{"formula": "orthorhombic AlY3O6", "sg": "Cmc2_1, no. 36", "xc": "r2SCAN, harmonic", "maximum phonon frequency (r2SCAN) [1/cm]": 800, "ω_min at cell-doubling q-points (r2SCAN, negative if imaginary) [1/cm]": 75, "upper-to-lower edge frequency ratio of the lowest phonon band gap (r2SCAN, 1 if no gap)": 1.03, "r2SCAN harmonic volumetric specific heat at 298 K [MJ/(m³·K)]": 2.412}
{"formula": "orthorhombic Zn2BaSb2", "sg": "Pnma, no. 62", "xc": "r2SCAN, harmonic", "maximum phonon frequency (r2SCAN) [1/cm]": 196, "r2SCAN frequency of the softest primitive-cell-doubling mode (negative when imaginary) [1/cm]": 24.2, "upper-to-lower edge frequency ratio of the lowest phonon band gap (r2SCAN, 1 if no gap)": 1}